Computed values

* La3AgIn3Ge2 (space group P-62m, #189): DFT (r2SCAN) bulk modulus B_0 66 GPa
* Cu2InAlS4 (space group I-4, #82), Si-on-Al substitution (SiAl), growth conditions most conducive to defect formation: r2SCAN with HSE06 band edges (remark: further charges may be stable) formation energy with the Fermi level at midgap 0.39 eV
* HfIrGe (space group P-62m, #189): DFT (r2SCAN) absorption cross section per particle volume (C_abs/V) for a small sphere immersed in water, 400 to 700 nm 7.7 μm²/μm³, absorption cross section per particle volume (C_abs/V) for a small sphere immersed in water, 700 to 1350 nm 3.6 μm²/μm³
* Al4GeO8 (space group C2/m, #12), Al-on-Ge antisite (AlGe): r2SCAN with HSE06 band edges (remark: further charges may be stable) ε(0/-) − E_v 1.94 eV, E_c − ε(0/-) 4.01 eV
* TiCoAl2 (space group P4/mmm): DFT (PBEsol) DOS within ~0.2 eV of E_F 0.849 states/eV per atom, Fermi-surface average of v_F 3.142 10⁵ m/s, near-E_F spin polarization -1.15 %, G_Hill 79.75 GPa, Hill Young's modulus E_H 201.2 GPa, C11 201.8 GPa
* In2AlN3 (space group Cmc21): r2SCAN + spin-orbit coupling intrinsic Seebeck coefficient at 900 K -616 μV/K
* MgBe2S3 (space group Cc), F on S's site, site 4a at 0.35 0.4 0.09, in the growth that favours it most: r2SCAN with HSE06 band edges formation energy with the Fermi level at midgap 0.82 eV
* Cs2HgP2S6 (space group R-3m, #166): hybrid DFT (HSE06) theoretical band gap 0.00 eV